Calculated properties

At the SevenNet-0 (machine-learned potential) level, rhombohedral rubidium tin oxide Rb2Sn2O3 in #166 shows a unit cell volume (hexagonal axes) of 523.1 Å³ and a number of atoms in the cell of 21.
At the DFT (PBE) level, tetragonal KFeBiTaO6 in #99 shows a volume of the conventional unit cell of 164.0 Å³ and a number of atoms in the cell of 10.
At the DFT (PBEsol) level, rhombohedral magnesium strontium uranium oxide Mg2SrUO6 in #148 shows a unit-cell volume (hexagonal axes) of 414.6 Å³ and a number of formula units Z of 3.
According to DFT (r2SCAN), tetragonal Ga4NP2As in #115 has a volume of the conventional unit cell (Z = 1) of 146.1 Å³.